DFT results

When Ti<sub>2</sub>Cu<sub>2</sub>Tb<sub>2</sub>Ba<sub>2</sub>O<sub>11</sub> [P4/mmm] is calculated with r²SCAN, the unit cell volume is 235.4 Å³ and the number of formula units Z is 1.
When ZrNF [F-43m] is calculated with PBE+U, the unit cell volume (Z = 4) is 142.1 Å³.
We ran r2SCAN+rVV10 on ScSbSTe<sub>2</sub> [R3m] and found that its unit cell volume (hexagonal axes) is 414.6 Å³ and its number of formula units Z is 3.
We ran r²SCAN on Ge<sub>3</sub>SnSe<sub>2</sub>Te<sub>2</sub> [P4mm] and found that its unit cell volume is 212.1 Å³, its number of formula units Z is 1 and its volume per atom is 26.51 Å³.
We ran PBEsol+D3 on BeSe [Fm-3m] and found that its unit cell volume (Z = 4) is 113.7 Å³.
When GdAgO [P4/nmm] is calculated with HSE, the unit cell volume (6 atoms) is 116.2 Å³ and the volume per atom is 19.37 Å³.
We ran GGA-PBEsol on Y<sub>4</sub>O<sub>3</sub> [I4/mmm] and found that its unit cell volume is 221.9 Å³ and its number of atoms in the cell is 14.
We ran r²SCAN on InRhHo [P-62m] and found that its unit cell volume (9 atoms) is 186.8 Å³.
When orthorhombic BeSiN2 [Pna21] is calculated with revPBE+D3, the unit cell volume is 131.0 Å³ and the number of atoms in the cell is 16.
When TiO<sub>2</sub> [I4/mmm] is calculated with r2SCAN+U, the unit cell volume (24 atoms) is 285.8 Å³.
We ran r²SCAN on Ag<sub>3</sub>As<sub>2</sub>O<sub>7</sub> [C2/c] and found that its unit cell volume is 737.8 Å³ and its number of formula units Z is 4.
We ran r2SCAN+rVV10 on Cu<sub>2</sub>BaSb<sub>4</sub> [Fddd] and found that its unit cell volume is 1596 Å³ and its number of atoms in the cell is 56.
When Au<sub>2</sub>ScYSi<sub>2</sub> [P3m1] is calculated with PET-MAD-S 1.6 (machine-learned potential), the unit cell volume is 114.4 Å³ and the number of atoms in the cell is 6.
We ran r²SCAN on Zr5IrC3 [P4/mmm] and found that its unit cell volume (Z = 1) is 139.0 Å³.
We ran GGA-PBE on TiTa2B6 [P6/mmm] and found that its unit cell volume is 80.91 Å³ and its number of atoms in the cell is 9.
We ran r²SCAN on RuTiTeO<sub>7</sub> [P2<sub>1</sub>/c] and found that its unit cell volume (Z = 4) is 436.8 Å³.
We ran CHGNet 0.3.0 (machine-learned potential) on Ga<sub>2</sub>ScYO<sub>6</sub> [P-3m1] and found that its unit cell volume is 120.8 Å³ and its number of formula units Z is 1.
We ran r2SCAN+U on TaTiSbO<sub>6</sub> [P-1] and found that its unit cell volume is 221.2 Å³, its number of atoms in the cell is 18 and its volume per atom is 12.29 Å³.
We ran HSE on NbCaO<sub>4</sub> [P2<sub>1</sub>/c] and found that its unit cell volume is 294.7 Å³ and its number of formula units Z is 4.
When Ga<sub>2</sub>In<sub>2</sub>As<sub>3</sub>Sb [Amm2] is calculated with r²SCAN, the unit cell volume is 433.0 Å³ and the number of formula units Z is 2.
We ran LDA on MoSnSe<sub>4</sub> [P2/m] and found that its unit cell volume (Z = 1) is 135.6 Å³.
When CrInLi<sub>2</sub>O<sub>4</sub> [I-4m2] is calculated with r2SCAN+U, the unit cell volume (Z = 2) is 157.6 Å³.
When GaAl<sub>2</sub>Sb<sub>3</sub> [R3] is calculated with MACE-MPA-0 (machine-learned potential), the unit cell volume (hexagonal axes, Z = 6) is 1075 Å³ and the volume per atom is 29.87 Å³.
We ran r²SCAN on AlScB<sub>2</sub> [R3m] and found that its unit cell volume (hexagonal axes, Z = 3) is 142.3 Å³.
We ran r²SCAN on KEuPd2F8 [I422] and found that its unit cell volume (24 atoms) is 355.9 Å³ and its volume per atom is 14.83 Å³.
We ran r²SCAN on Ba<sub>2</sub>GeSe [Cmcm] and found that its unit cell volume (Z = 4) is 570.1 Å³ and its volume per atom is 35.63 Å³.
When ZnTe [R3m] is calculated with GGA-PBEsol, the unit cell volume (hexagonal axes, 18 atoms) is 503.1 Å³.
We ran SevenNet-0 (machine-learned potential) on K2La2SiC3O12 [Pm] and found that its unit cell volume (20 atoms) is 294.6 Å³.
We ran rev-vdW-DF2 on β-cristobalite-type GeO<sub>2</sub> [I-42d] and found that its unit cell volume is 191.9 Å³ and its number of formula units Z is 4.
When RhScB<sub>4</sub> [Cmmm] is calculated with GGA-PBE, the unit cell volume (24 atoms) is 228.2 Å³.
We ran r²SCAN on TiGeO<sub>4</sub> [P2/c] and found that its unit cell volume (12 atoms) is 116.2 Å³.
We ran GGA-PBEsol on L12 Ru<sub>3</sub>Nb and found that its unit cell volume (Z = 1) is 57.12 Å³.